{"compound": "AgScV2O7", "space_group": "C2", "method": "r2SCAN", "remark": "signs depend on the cell's orientation", "piezoelectric constant d34 [pC/N]": 4.0, "piezoelectric constant d36 [pC/N]": -5.9}
{"compound": "CuCNH₂S₂", "space_group": "P2₁2₁2₁, orthorhombic", "method": "r2SCAN", "remark": "signs depend on the cell's orientation", "piezoelectric constant d14 [pC/N]": -9.4, "piezoelectric constant d25 [pC/N]": -3.2, "piezoelectric constant d36 [pC/N]": 0.6}
{"compound": "3R-MoSe₂", "method": "r2SCAN+rVV10 and r2SCAN", "remark": "signs depend on the cell's orientation", "piezoelectric constant d15 [pC/N]": 0.4, "piezoelectric constant d22 [pC/N]": -3.8, "piezoelectric constant d31 [pC/N]": -0.1, "piezoelectric constant d33 [pC/N]": 2.1}
{"compound": "La₅InS₈", "space_group": "I4̄, tetragonal", "method": "r2SCAN", "remark": "signs depend on the cell's orientation", "piezoelectric constant d14 [pC/N]": -20.3, "piezoelectric constant d15 [pC/N]": -19.5, "piezoelectric constant d31 [pC/N]": 1.7, "piezoelectric constant d36 [pC/N]": -23.1}
{"compound": "Zn₃Al₂Te₆", "space_group": "R3, rhombohedral", "method": "r2SCAN+rVV10 and r2SCAN", "remark": "signs depend on the cell's orientation", "piezoelectric constant d11 [pC/N]": 1.3, "piezoelectric constant d14 [pC/N]": 0.8, "piezoelectric constant d15 [pC/N]": -2.4, "piezoelectric constant d22 [pC/N]": 0.0, "piezoelectric constant d31 [pC/N]": -0.6, "piezoelectric constant d33 [pC/N]": -0.4}
{"compound": "Ag₂Cu₂TiS₄", "space_group": "I4̄2m, tetragonal", "method": "r2SCAN", "remark": "signs depend on the cell's orientation", "piezoelectric constant d14 [pC/N]": -19.7, "piezoelectric constant d36 [pC/N]": -1.9}
{"compound": "SrCaZnN₂", "space_group": "I4mm, tetragonal", "method": "r2SCAN", "remark": "signs depend on the cell's orientation", "piezoelectric constant d15 [pC/N]": 3.2, "piezoelectric constant d31 [pC/N]": 3.2, "piezoelectric constant d33 [pC/N]": -4.3}
{"compound": "Pr₃WO₆(BO₃)", "space_group": "P6₃, hexagonal", "method": "r2SCAN", "remark": "signs depend on the cell's orientation", "piezoelectric constant d14 [pC/N]": -2.9, "piezoelectric constant d15 [pC/N]": 8.3, "piezoelectric constant d31 [pC/N]": 1.0, "piezoelectric constant d33 [pC/N]": 2.6}
{"compound": "In2SnSe5", "space_group": "P1", "method": "r2SCAN+rVV10 and r2SCAN", "remark": "signs depend on the cell's orientation", "piezoelectric constant d21 [pC/N]": -0.5, "piezoelectric constant d22 [pC/N]": -2.5, "piezoelectric constant d23 [pC/N]": 5.5, "piezoelectric constant d24 [pC/N]": -1.0, "piezoelectric constant d25 [pC/N]": -12.1, "piezoelectric constant d26 [pC/N]": -7.2}
{"compound": "MnCrV₄O₁₂", "space_group": "P1, triclinic", "method": "PBEsol+U", "remark": "signs depend on the cell's orientation", "piezoelectric constant d11 [pC/N]": 2.2, "piezoelectric constant d12 [pC/N]": 3.3, "piezoelectric constant d13 [pC/N]": -4.9, "piezoelectric constant d14 [pC/N]": -1.4, "piezoelectric constant d15 [pC/N]": 8.5, "piezoelectric constant d16 [pC/N]": -14.8}
{"compound": "AgCu2TaS4", "space_group": "P-42m", "method": "r2SCAN", "remark": "signs depend on the cell's orientation", "piezoelectric constant d14 [pC/N]": -3.8, "piezoelectric constant d36 [pC/N]": -4.7}
{"compound": "BaZrGe₂O₇", "space_group": "C2, monoclinic", "method": "r2SCAN", "remark": "signs depend on the cell's orientation", "piezoelectric constant d34 [pC/N]": -0.5, "piezoelectric constant d36 [pC/N]": -6.4}
{"compound": "B₂S₂O₉", "space_group": "C2, monoclinic", "method": "r2SCAN+rVV10 and r2SCAN", "remark": "signs depend on the cell's orientation", "piezoelectric constant d34 [pC/N]": -3.0, "piezoelectric constant d36 [pC/N]": -1.3}
{"compound": "Ga₈O₅(BO₄)(BO₃)₃", "space_group": "Cm, monoclinic", "method": "r2SCAN", "remark": "signs depend on the cell's orientation", "piezoelectric constant d11 [pC/N]": 0.4, "piezoelectric constant d12 [pC/N]": -0.7, "piezoelectric constant d13 [pC/N]": 1.4, "piezoelectric constant d15 [pC/N]": -1.8, "piezoelectric constant d24 [pC/N]": 1.0, "piezoelectric constant d26 [pC/N]": -0.1}
{"compound": "MgZrIrIn", "space_group": "F4̄3m, cubic", "method": "r2SCAN", "remark": "signs depend on the cell's orientation", "piezoelectric constant d14 [pC/N]": -7.3}
{"compound": "InPSe₂S₂", "space_group": "C2, monoclinic", "method": "r2SCAN+rVV10 and r2SCAN", "remark": "signs depend on the cell's orientation", "piezoelectric constant d34 [pC/N]": -4.0, "piezoelectric constant d36 [pC/N]": -1.5}
{"compound": "Nb₂MoO₈", "space_group": "P1, triclinic", "method": "r2SCAN", "remark": "signs depend on the cell's orientation", "piezoelectric constant d21 [pC/N]": -1.8, "piezoelectric constant d22 [pC/N]": 6.6, "piezoelectric constant d23 [pC/N]": -1.4, "piezoelectric constant d24 [pC/N]": 0.2, "piezoelectric constant d25 [pC/N]": -0.6, "piezoelectric constant d26 [pC/N]": 0.6}
{"compound": "Cu₂In₂Te₃S", "space_group": "C2, monoclinic", "method": "r2SCAN+rVV10 and r2SCAN", "remark": "signs depend on the cell's orientation", "piezoelectric constant d14 [pC/N]": 1.0, "piezoelectric constant d16 [pC/N]": -1.2, "piezoelectric constant d21 [pC/N]": 0.3, "piezoelectric constant d22 [pC/N]": 0.1, "piezoelectric constant d23 [pC/N]": 0.8, "piezoelectric constant d25 [pC/N]": -0.1}
{"compound": "AgAlSnSe₄", "space_group": "I4̄, tetragonal", "method": "r2SCAN+rVV10 and r2SCAN", "remark": "signs depend on the cell's orientation", "piezoelectric constant d14 [pC/N]": -8.3, "piezoelectric constant d15 [pC/N]": -0.3, "piezoelectric constant d31 [pC/N]": 2.3, "piezoelectric constant d36 [pC/N]": -10.8}
{"compound": "RbVO₂(SO₄)", "space_group": "P2₁2₁2₁, orthorhombic", "method": "r2SCAN", "remark": "signs depend on the cell's orientation", "piezoelectric constant d14 [pC/N]": -5.2, "piezoelectric constant d25 [pC/N]": -1.1, "piezoelectric constant d36 [pC/N]": 0.6}
{"compound": "matteuccite (NaHSO₄·H₂O)", "method": "r2SCAN", "remark": "signs depend on the cell's orientation", "piezoelectric constant d31 [pC/N]": 4.7, "piezoelectric constant d32 [pC/N]": -0.9, "piezoelectric constant d33 [pC/N]": 1.1, "piezoelectric constant d35 [pC/N]": -14.1}
{"compound": "BiIn₃S₄", "space_group": "Cc, monoclinic", "method": "r2SCAN+rVV10 and r2SCAN", "remark": "signs depend on the cell's orientation", "piezoelectric constant d31 [pC/N]": 5.7, "piezoelectric constant d32 [pC/N]": -4.7, "piezoelectric constant d33 [pC/N]": -15.8, "piezoelectric constant d35 [pC/N]": -10.8}
{"compound": "Nd₃WO₆(BO₃)", "space_group": "P6₃, hexagonal", "method": "r2SCAN", "remark": "signs depend on the cell's orientation", "piezoelectric constant d14 [pC/N]": -3.0, "piezoelectric constant d15 [pC/N]": 8.6, "piezoelectric constant d31 [pC/N]": 0.9, "piezoelectric constant d33 [pC/N]": 2.2}
{"compound": "ZnIn₂Te₂S₂", "space_group": "P1, triclinic", "method": "r2SCAN+rVV10 and r2SCAN", "remark": "signs depend on the cell's orientation", "piezoelectric constant d31 [pC/N]": -2.3, "piezoelectric constant d32 [pC/N]": 1.6, "piezoelectric constant d33 [pC/N]": 0.5, "piezoelectric constant d34 [pC/N]": -1.0, "piezoelectric constant d35 [pC/N]": 3.0, "piezoelectric constant d36 [pC/N]": 7.8}
{"compound": "Ba2YScO5", "space_group": "Cmc21", "method": "r2SCAN", "remark": "signs depend on the cell's orientation", "piezoelectric constant d15 [pC/N]": 9.1, "piezoelectric constant d24 [pC/N]": 2.8, "piezoelectric constant d31 [pC/N]": 0.7, "piezoelectric constant d32 [pC/N]": -9.8, "piezoelectric constant d33 [pC/N]": 26.9}
{"compound": "Cu₂CdGeSe₃S", "space_group": "Cm, monoclinic", "method": "r2SCAN", "remark": "signs depend on the cell's orientation", "piezoelectric constant d11 [pC/N]": -0.3, "piezoelectric constant d12 [pC/N]": 0.1, "piezoelectric constant d13 [pC/N]": 0.3, "piezoelectric constant d15 [pC/N]": -3.2, "piezoelectric constant d24 [pC/N]": 4.5, "piezoelectric constant d26 [pC/N]": 1.8}
{"compound": "InAlSb₂", "space_group": "P4̄m2, tetragonal", "method": "r2SCAN+rVV10 and r2SCAN", "remark": "signs depend on the cell's orientation", "piezoelectric constant d15 [pC/N]": 2.5, "piezoelectric constant d31 [pC/N]": 1.2}
{"compound": "CuBS₂", "space_group": "P2₁, monoclinic", "method": "r2SCAN", "remark": "signs depend on the cell's orientation", "piezoelectric constant d14 [pC/N]": 6.0, "piezoelectric constant d16 [pC/N]": -1.6, "piezoelectric constant d21 [pC/N]": 11.9, "piezoelectric constant d22 [pC/N]": -10.0, "piezoelectric constant d23 [pC/N]": -10.1, "piezoelectric constant d25 [pC/N]": 28.6}
{"compound": "RuGe₄P₄", "space_group": "P1, triclinic", "method": "r2SCAN", "remark": "signs depend on the cell's orientation", "piezoelectric constant d11 [pC/N]": 1.5, "piezoelectric constant d12 [pC/N]": 0.0, "piezoelectric constant d13 [pC/N]": -0.7, "piezoelectric constant d14 [pC/N]": 0.6, "piezoelectric constant d15 [pC/N]": 0.2, "piezoelectric constant d16 [pC/N]": -0.5}
{"compound": "Na₂MgGeO₄", "space_group": "Pc, monoclinic", "method": "r2SCAN", "remark": "signs depend on the cell's orientation", "piezoelectric constant d11 [pC/N]": -14.9, "piezoelectric constant d12 [pC/N]": 1.2, "piezoelectric constant d13 [pC/N]": 10.8, "piezoelectric constant d15 [pC/N]": 1.5, "piezoelectric constant d24 [pC/N]": -0.9, "piezoelectric constant d26 [pC/N]": 11.7}
{"compound": "Ca7CuPt2O12", "space_group": "C2", "method": "r2SCAN and HSE06", "remark": "signs depend on the cell's orientation", "piezoelectric constant d14 [pC/N]": -1.2, "piezoelectric constant d16 [pC/N]": -3.3, "piezoelectric constant d21 [pC/N]": 0.9, "piezoelectric constant d22 [pC/N]": -3.1, "piezoelectric constant d23 [pC/N]": -0.3, "piezoelectric constant d25 [pC/N]": -2.4}
{"compound": "MgCd3Te4", "space_group": "P-43m", "method": "r2SCAN+rVV10 and r2SCAN", "remark": "signs depend on the cell's orientation", "piezoelectric constant d14 [pC/N]": 5.7}